DFT results

r²SCAN run on YRuSi (Pnma) finished: Y RMS displacement per axis at 0 K = 0.038 Å, Ru RMS displacement per axis at 0 K = 0.035 Å, Si RMS displacement per axis at 0 K = 0.048 Å